| crystal | symmetry | theory | remark | total magnetic moment [μB/formula unit] |
|---|---|---|---|---|
| CuEuSeF | P4/nmm | r²SCAN | the magnetic order is undecided | 7.0 |
| ScTa5C5 | Cm | r²SCAN | - | 0.00 |
| Bi2RuAlO6 | I4/m | LAK | another spin order may be lower | 1.01 |
| 2H-WSe<sub>2</sub> | P6<sub>3</sub>/mmc | r2SCAN+rVV10 | - | 0.00 |
| Pd<sub>6</sub>RhCr | P4/mmm | PBEsol+SOC | doubtful | 0.00 |
| Mn3V2O8 | Cmce | r2SCAN+U | the magnetic order is undecided | 5.00 |
| LaCaGe<sub>3</sub> | Fddd | r²SCAN | - | 0.00 |
| Zr2Ni3Si5 | Ibam | r²SCAN | - | 0.00 |